RhPdZnGa (P4mm); r2SCAN+D3(BJ)-ATM; electronic density of states near the Fermi level (within about 0.2 eV): 0.306 states/eV per atom; avg. Fermi velocity vF: 6.211 10⁵ m/s; ħω_p (directional average): 5.508 eV; intraband plasma energy for polarisation parallel to the basal plane: 5.847 eV; (ρλ)_avg over directions: 13.39 10⁻¹⁶ Ω m²; ab-plane ρ × λ: 11.46 10⁻¹⁶ Ω m²